DFT results

r²SCAN+rVV10 run on mercury iodide Hg4I (C2/m, monoclinic) finished: color coordinate L* = 71, CIELAB a* = 0.00, yellowness (b*) = -6, chroma C* = 6
DFT (r2SCAN) run on Ac3MoO6Cl3 (P63/m, hexagonal) finished: mean Bader effective charge QB of Ac = 2.33 e, mean Bader effective charge QB of Mo = 2.80 e, mean Bader effective charge QB of O = -1.24 e, mean Bader effective charge QB of Cl = -0.78 e
DFT (r2SCAN) run on Y-Cu-Zn compound YCuZn (P-6m2, hexagonal) finished: volume = 19.2 Å3/atom
DFT (r2SCAN) run on tetragonal CsPbBr3 finished: average electron effective mass = 0.25 m₀
r²SCAN+rVV10 run on lithium cerium protactinium telluride Li2CePaTe4 (P2/m, monoclinic) finished: saturation magnetization = 0.001 T, Fermi-level spin polarization = 1 %
HSE06+SOC run on 3R-ZrCl2 finished: 900 K intrinsic carrier concentration = 7e+16 cm^-3
r²SCAN+U+rVV10 run on NaAgVBr6 (C2) finished: convex hull distance ΔE_hull = 44 meV per atom, theoretical density = 4.39 g/cm3
DFT (r2SCAN) run on Nb-Co-Ir compound Nb2CoIr9 (P4/mmm, tetragonal) finished: niobium 4d occupation number per atom = 4.1, Nb 4d-band center vs. EF (occupied states) = -3.73 eV, cobalt 3d occupation number per atom = 7.6, Co 3d-band center vs. EF (occupied states) = -3.02 eV, iridium 5d occupation number per atom = 7.9, Ir 5d-band center vs. EF (occupied states) = -3.54 eV
r²SCAN+rVV10 run on Cs2AgYbCl6 (Fm-3m) finished: convex hull distance ΔE_hull = 0.0 meV per atom, cohesive energy = 3.62 eV/atom, theoretical density = 4.31 g/cm3, ΔHf (incl. SOC) = -2.144 eV/atom
DFT (LDA) run on bismuth scandium aluminum oxide Bi2ScAlO6 (R3, rhombohedral) (remark: doubtful: it includes the strain energy of another functional's geometry) finished: mixing energy relative to BiAlO3 and BiScO3 in the R3c structure = 7.053 meV per atom
PBEsol+SOC run on strontium platinum germanide SrPtGe (P213, cubic) finished: phonon energy at which the cumulative resistivity at 77 K reaches 50% of its total = 8.6 meV
DFT (r2SCAN) run on MgMnAl9 (P63/mmc) finished: magnetic moment = 0.18 Bohr magnetons per atom
DFT (r2SCAN) run on yttrium vanadium ruthenium silicide Y2VRu5Si2 (P4/mbm, tetragonal) finished: volume = 15.6 Å3/atom
DFT (r2SCAN) run on V-Rh-Ir compound V5Rh4Ir (P4/mmm, tetragonal) finished: D(EF) with spin-orbit interaction = 0.97 per eV per atom, spin-orbit-corrected cohesive energy E_coh = 5.49 eV/atom
DFT (r2SCAN) run on K2S2O7 (C2/c) finished: rate of change of the band gap with pressure = 128 meV/GPa, computed band gap volume deformation potential = -3.26 eV, computed hydrostatic deformation potential of the lowest direct gap (dE/d ln V) = -3.47 eV, K = 25.5 GPa
DFT (r2SCAN) run on monoclinic CuF2 (P21/c, monoclinic) finished: elastic tensor component C11 = 111 GPa, elastic tensor component C12 = 67.3 GPa, elastic tensor component C13 = 74.3 GPa, elastic tensor component C22 = 108 GPa, elastic tensor component C23 = 82.3 GPa, elastic tensor component C33 = 127 GPa
PET-OMat-S (machine-learned potential) run on scandium niobium oxide ScNbO4 (C2/c, monoclinic) finished: Voigt–Reuss–Hill shear modulus = 49.88 GPa, Young's modulus E in the Hill approximation = 134.6 GPa, Poisson's ratio (Voigt–Reuss–Hill average) = 0.349, speed of sound (longitudinal, polycrystalline) = 6.641 km/s, polycrystalline shear wave velocity = 3.194 km/s, Debye temperature ΘD from the average sound velocity = 474.7 K
hybrid DFT (HSE06) run on hafnium zirconium chromium nitride Hf2ZrCrN2 (Amm2, orthorhombic) finished: magnetic moment = 0.35 Bohr magnetons per atom
DFT (r2SCAN) run on BaBiSbO6 (P-31c, trigonal) finished: formation energy from the elements = -1.78 eV/atom
r²SCAN+U+rVV10 run on CaMnSnBr6 (P-31c) finished: manganese 3d occupation number per atom = 5.2, DOS-weighted average of E − E_VBM over occupied Mn 3d states = -3.58 eV, tin 5s occupation number per atom = 2.0, DOS-weighted average of E − E_VBM over occupied Sn 5s states = -4.96 eV, tin 5p occupation number per atom = 1.4, bromine 4p occupation number per atom = 5.6
r²SCAN+rVV10 run on Y2MgTe4 (C2/m) finished: elastic tensor component C11 = 67.7 GPa, elastic tensor component C12 = 18.0 GPa, elastic tensor component C13 = 29.6 GPa, elastic tensor component C22 = 75.6 GPa, elastic tensor component C23 = 27.4 GPa, elastic tensor component C33 = 65.0 GPa
DFT (r2SCAN) run on Mg-Nb-Ga compound Mg2NbGa4 (I4/mmm, tetragonal) finished: color coordinate L* = 74, CIELAB a* = 3, yellowness (b*) = -7, chroma C* = 8
WC run on Sc-Cu-Au compound Sc3CuAu (P2/m, monoclinic) finished: computed energy gap = 0.00 eV
DFT (r2SCAN) run on scandium gallium tin carbide Sc4GaSnC2 (P-6m2, hexagonal) finished: bandwidth of hyperbolic dispersion = 0.40 eV, average interband contribution to Im(ε) in the 800–2500 nm range = 16
DFT (r2SCAN) run on titanium zinc nitride Ti2ZnN (P63/mmc, hexagonal) finished: color coordinate L* = 75, CIELAB a* = 4, yellowness (b*) = -3, chroma C* = 5
r²SCAN+rVV10 and r²SCAN run on SrMg2BiSb (P3m1) finished: electron Fröhlich coupling constant = 0.630, electron polaron binding energy Ep = 15 meV, polaron mass for electrons = 0.36 m₀, Frohlich coupling strength for holes = 0.582, polaron binding energy for holes = 13 meV, m_pol (holes) = 0.44 m₀
DFT (r2SCAN) run on ordered Sc4As0.5P0.5Bi3 (Immm, orthorhombic), +1% (100) biaxial strain, out-of-plane dimension fixed finished: computed energy gap = 0.00 eV
DFT (PBEsol) run on ordered Ge1.75Si0.25C (P3m1, trigonal) finished: lowest zone-center optical phonon frequency (negative if imaginary) = 31.73 cm-1
mBEEF run on Sc2SbSe (R3m, rhombohedral) finished: density of states within about 0.2 eV of the Fermi energy = 0.651 states/eV per atom, average Fermi velocity = 2.958 10⁵ m/s
DFT (r2SCAN) run on NiSi3P4 (I-42m, tetragonal), T = 600 K finished: κph ∥ a = 21 W/(m K), lattice thermal conductivity along the b axis = 21 W/(m K), c-axis phonon thermal conductivity kph = 18 W/(m K)
DFT (r2SCAN) run on Y6AsSe5 (C2/m) finished: luminous transmittance of a 10 nm thick film = 82 %, bandwidth of hyperbolic dispersion = 0.00 eV, average interband contribution to Im(ε) in the 800–2500 nm range = 13
r²SCAN with HSE06 band edges run on Ba3Te2O9 (P63/mmc, hexagonal), substitutional As impurity at the Te site (remark: further charges may be stable) finished: no. of unpaired electrons for defect charge 0 = 1, no. of unpaired electrons for defect charge -1 = 0.00